HISS predicts that cubic Cu3In [No. 225] has a unit cell volume of 227.5 Å³ and a number of atoms in the cell of 16.

r2SCAN predicts that Ti8GaGe2 [C2/m] has a unit cell volume of 363.0 Å³ and a number of atoms in the cell of 22.

r2SCAN gives triclinic Ca3MgTiN4 [No. 2] a unit cell volume of 261.9 Å³ and a number of atoms in the cell of 18.

AM05 gives rhombohedral Zr3C [No. 167] a unit cell volume (hexagonal axes) of 441.6 Å³, a number of formula units Z of 6 and a volume per atom of 18.40 Å³.